Computed values

barringerite (diiron phosphide) / r²SCAN / absorption cross section per particle volume (C$_{abs}$/V) for a small sphere immersed in water, 400 to 700 nm 12 μm²/μm³ / absorption cross section per particle volume (C$_{abs}$/V) for a small sphere immersed in water, 700 to 1350 nm 3.2 μm²/μm³
rhombohedral NiScF$_6$ [R$\bar{3}$], 300 K / r²SCAN+U / frequency at 50% cumulative lattice thermal conductivity 75 cm⁻¹ / frequency at 90% cumulative lattice thermal conductivity 319 cm⁻¹
orthorhombic Tl$_2$InI$_3$ [Immm] / r²SCAN+rVV10 / DOS effective mass m$_d$* of the conduction band 0.73 m_e / N$_C$ (300 K) 1.6e+19 cm^-3 / energy distance from the lowest conduction band to the next 0.76 eV / m$_h$* 0.39 m_e / m$_{dh}$* 0.86 m_e / effective density of states for holes at T = 300 K 2e+19 cm^-3
monoclinic Ca$_2$IrSi$_2$ [C2/m] / r²SCAN / mean ε2 over 800–2500 nm (interband only, no Drude term) 17
WO3 [Pbcn], electrons / r²SCAN+SOC / S (300 K, doping 1e+18 cm⁻³) -497 uV/K / S (300 K, doping 1e+19 cm⁻³) -306 uV/K / S (300 K, doping 1e+20 cm⁻³) -145 uV/K / S (300 K, doping 1e+21 cm⁻³) -26 uV/K
CuAl0.125Ga0.875S2 [I-42d], random alloy / HSE06 / computed bandgap energy 2.25 eV
C10H8CdCl2N2 [Pban], electrons / r²SCAN+SOC (remark: The electrons are so heavy that they may hop rather than move in bands, which the calculation assumes) / maximum power factor divided by relaxation time at 300 K 6.4 ×10¹⁰ W/(m K² s) / maximum power factor divided by relaxation time at 600 K 8.8 ×10¹⁰ W/(m K² s) / maximum power factor divided by relaxation time at 900 K 9.9 ×10¹⁰ W/(m K² s)
tetragonal LaNiGe$_2$Si [I4mm] / r²SCAN (remark: metallic, and in good metals electrons carry most of the heat) / electronic thermal conductivity from the Wiedemann–Franz law at 300 K 54 W/m·K / bulk-to-shear modulus ratio 1.79 / compressional wave velocity 5.19 km s⁻¹ / sound velocity v$_T$ (shear mode) 2.93 km s⁻¹ / average speed of sound 3.26 km s⁻¹ / Debye temperature T$_D$ 370 K / κ$_{min}$ 0.89 W/m·K
ZnInMoO4 [Imma, #74] / r²SCAN+U shifted to the HSE06 gap / long-wavelength refractive index 2.12 / high-frequency dielectric constant ε$_∞$ 4.50 / 589 nm refractive index 2.21 / Δn (long-wavelength limit) 0.046 / 589 nm birefringence 0.053 / direct-transition absorption onset at α = 1 × 10⁴ cm⁻¹ 2.79 eV
orthorhombic BaSrYCu$_4$O$_8$ [Amm2] / HSE06 / highest Cu on-site moment magnitude within atom-centered spheres 0.70 Bohr magnetons
monoclinic zinc tungsten oxide, ε_[001] = -2.4%, uniaxial / LDA / computed bandgap energy 2.76 eV
monoclinic MgNi$_2$O$_4$ [Cm] / r²SCAN+U / shear modulus 67.0 GPa / Young's modulus E 179 GPa / Poisson's ratio 0.33 / density 4.94 g cm⁻³ / inverse volume compressibility 178 GPa / universal anisotropy index A^U 0.82
tetragonal LaPtSi [I4$_1$md], -1% isotropic strain within the (001) plane / r²SCAN (remark: without LO-TO splitting) / ω$_{max}$(Γ) 328 cm⁻¹
Rb2CaCe2Se6 [C2/m] / r²SCAN+rVV10 / magnitude of C$_Q$(Ca) 0.960 MHz / Ca NQR frequency ν$_{NQR}$ (highest line) 0.204 MHz / electric field gradient V$_{zz}$ at Ce 5.13 ×10²¹ V/m² / Ce-site field-gradient asymmetry parameter 0.07
monoclinic Mg$_2$VWO$_6$ [P2$_1$/c] / r²SCAN+U / C$_{46}$ 1.3 GPa
tetragonal Hf$_5$Te$_4$(110)/α-SrTa$_2$O$_6$(100) interface / r²SCAN+rVV10 (remark: this method failed a lab check: work of separation) / separation work 0.83 J m-2